DFT results

orthorhombic Ru3Fe [Pmm2, no. 25] / r²SCAN with spin–orbit coupling / orbital moment of Fe for c-axis magnetisation 0.055 μB
ScCo2RhB [P4/mmm] / r²SCAN with spin–orbit coupling / orbital magnetic moment of cobalt with spins along the a axis 0.042 μB
cubic Cr4AlSe8 [F-43m, no. 216] / r²SCAN with spin–orbit coupling / orbital magnetic moment of aluminum with spins along the a axis 0.003 μB / orbital magnetic moment of chromium with spins along the a axis -0.017 μB
hexagonal V2Zr3Ge3 [P63/mcm, no. 193] / r²SCAN with spin–orbit coupling / orbital moment of V for c-axis magnetisation -0.022 μB / orbital magnetic moment of vanadium with spins along the a axis -0.025 μB